| Formula | Space group | Functional | Remark | Magnetic moment [Bohr magnetons per atom] |
|---|---|---|---|---|
| Cs3CaF7 | Cm | DFT-r2SCAN | - | 0.00 |
| triclinic Ca12PdV7O32 | P1 | DFT-r2SCAN | the magnetic order is undecided | 0.02 |